Simulation summary

Nb2Fe2SbAs (P-4m2) was studied in revTPSS, where its unit cell volume equals 96.94 Å³ and its number of formula units Z equals 1. Within PET-MAD-S 1.6 (machine-learned potential), trigonal TiV<sub>2</sub>Si<sub>2</sub>C<sub>5</sub> (P3m1) is found to have a unit cell volume (10 atoms) of 113.1 Å³. Within r²SCAN+rVV10, orthorhombic TlBiO<sub>2</sub>(NO<sub>3</sub>)<sub>2</sub> (Pba2) is found to have a unit cell volume (24 atoms) of 284.4 Å³. Within r²SCAN+rVV10, Ta4Se9 (Cmcm) is found to have a unit cell volume (52 atoms) of 1204 Å³. trigonal Zn<sub>4</sub>STe<sub>3</sub> (P3m1) was studied in Stillinger-Weber (force field), where its unit cell volume equals 209.0 Å³ and its number of formula units Z equals 1. Within vdW-DF2, orthorhombic Ni<sub>6</sub>In<sub>2</sub>Sn<sub>3</sub>Sb (Pmm2) is found to have a unit cell volume (12 atoms) of 234.3 Å³. Within r²SCAN+D3, monoclinic SbF<sub>3</sub> (P2<sub>1</sub>/m) is found to have a unit cell volume of 124.7 Å³, a number of formula units Z of 2 and a volume per atom of 15.59 Å³. rhombohedral LaPd<sub>2</sub>Al (R-3m) was studied in SCAN+rVV10, where its unit cell volume (hexagonal axes, Z = 3) equals 245.5 Å³. orthorhombic Mg<sub>3</sub>ZnSe<sub>4</sub> (Cmmm) was studied in PBE+D3, where its unit cell volume equals 319.5 Å³ and its number of atoms in the cell equals 16. Within r2SCAN, trigonal GaAl<sub>2</sub>N<sub>3</sub> (P3m1) is found to have a unit cell volume of 64.45 Å³ and a number of atoms in the cell of 6. cubic LiY<sub>2</sub>Al (Fm-3m) was studied in PBEsol, where its unit cell volume equals 376.8 Å³ and its number of atoms in the cell equals 16. Within PBEsol, orthorhombic HfMoCN (Pmn2<sub>1</sub>) is found to have a unit cell volume (8 atoms) of 89.64 Å³.